Computed values

Compound  Space group  Theory  Result
In10IrS10  Pbam  r²SCAN+rVV10  nearest-neighbour bond length d(In–S) 2.41 Å; nearest-neighbour bond length d(In–Ir) 2.57 Å
BiMg5  Pmmn  DFT-r2SCAN  Mg–Mg nearest-neighbor distance 3.12 Å; nearest-neighbour bond length d(Mg–Bi) 3.23 Å
C12H16N2O4  P2_1/c  r²SCAN+rVV10  nearest-neighbour bond length d(H–O) 0.98 Å; nearest-neighbour bond length d(H–N) 1.02 Å; nearest-neighbour bond length d(C–H) 1.08 Å; nearest-neighbour bond length d(C–O) 1.25 Å; C–C nearest-neighbor distance 1.39 Å
Sc3Ni8Sb  R3m  DFT-r2SCAN  Ni–Ni nearest-neighbor distance 2.39 Å; nearest-neighbour bond length d(Sc–Ni) 2.79 Å; nearest-neighbour bond length d(Ni–Sb) 2.83 Å
NSr4Tl2  I4_1/amd  DFT-r2SCAN  nearest-neighbour bond length d(Sr–N) 2.52 Å; Tl–Tl nearest-neighbor distance 3.42 Å
Li4TaO4  I4/m  DFT-r2SCAN  nearest-neighbour bond length d(Li–O) 1.92 Å; nearest-neighbour bond length d(Ta–O) 1.94 Å
Au4CaSn5  Immm  DFT-r2SCAN  nearest-neighbour bond length d(Au–Sn) 2.69 Å; nearest-neighbour bond length d(Ca–Au) 3.14 Å
HfCu5Al7  Imm2  DFT-r2SCAN  nearest-neighbour bond length d(Cu–Al) 2.46 Å; Cu–Cu nearest-neighbor distance 2.50 Å; nearest-neighbour bond length d(Hf–Al) 2.93 Å
O4SrTe  C2/c  DFT-r2SCAN  nearest-neighbour bond length d(Te–O) 1.84 Å; nearest-neighbour bond length d(Sr–O) 2.42 Å
AuCa8Pd2  Cm  DFT-r2SCAN  nearest-neighbour bond length d(Ca–Pd) 2.91 Å; nearest-neighbour bond length d(Ca–Au) 3.07 Å
BiPd6Te  P4/mmm  DFT-r2SCAN  nearest-neighbour bond length d(Pd–Bi) 2.88 Å; Pd–Pd nearest-neighbor distance 2.88 Å; nearest-neighbour bond length d(Pd–Te) 2.88 Å
Ag5ScY4  P4/mmm  DFT-r2SCAN  nearest-neighbour bond length d(Sc–Ag) 2.98 Å; nearest-neighbour bond length d(Y–Ag) 3.13 Å
NaTlCa2I6  R3  r²SCAN+rVV10  nearest-neighbour bond length d(Ca–I) 3.09 Å; nearest-neighbour bond length d(Na–I) 3.20 Å; nearest-neighbour bond length d(Tl–I) 3.38 Å
Cl8Np2Sn  C2/m  r²SCAN+rVV10  nearest-neighbour bond length d(Np–Cl) 2.76 Å; nearest-neighbour bond length d(Sn–Cl) 2.81 Å
GdNiBC  P4/nmm  DFT-r2SCAN  nearest-neighbour bond length d(B–C) 1.49 Å; nearest-neighbour bond length d(Ni–B) 2.10 Å; nearest-neighbour bond length d(Gd–C) 2.47 Å
NiAl5  P4/mmm  DFT-r2SCAN  nearest-neighbour bond length d(Ni–Al) 2.48 Å; Al–Al nearest-neighbor distance 2.79 Å
GaI2  R3c  r²SCAN+rVV10  nearest-neighbour bond length d(Ga–I) 2.54 Å
CaLa2Se4  Fd-3m  r²SCAN+rVV10  nearest-neighbour bond length d(Ca–Se) 2.85 Å; nearest-neighbour bond length d(La–Se) 3.01 Å
NbPt3Si4Y2  P-4m2  DFT-r2SCAN  nearest-neighbour bond length d(Pt–Si) 2.41 Å; nearest-neighbour bond length d(Nb–Si) 2.56 Å; nearest-neighbour bond length d(Y–Si) 3.17 Å
BaMg6Sn4  P-6m2  DFT-r2SCAN  nearest-neighbour bond length d(Mg–Sn) 2.91 Å; nearest-neighbour bond length d(Ba–Sn) 3.65 Å
Ba2CoO6Ta  I4/mmm  r²SCAN+U  nearest-neighbour bond length d(Co–O) 1.91 Å; nearest-neighbour bond length d(Ta–O) 1.98 Å; nearest-neighbour bond length d(Ba–O) 2.85 Å
Al2Ca6Sn  Immm  DFT-r2SCAN  Al–Al nearest-neighbor distance 2.59 Å; nearest-neighbour bond length d(Ca–Al) 3.15 Å; nearest-neighbour bond length d(Ca–Sn) 3.33 Å
C3Ge3Sc4Ta2  C2/c  DFT-r2SCAN  nearest-neighbour bond length d(Ta–C) 2.13 Å; nearest-neighbour bond length d(Sc–C) 2.31 Å; Ge–Ge nearest-neighbor distance 2.77 Å
Al2ScZr9  P4/mmm  DFT-r2SCAN  Zr–Zr nearest-neighbor distance 3.08 Å; nearest-neighbour bond length d(Zr–Al) 3.09 Å; nearest-neighbour bond length d(Sc–Zr) 3.14 Å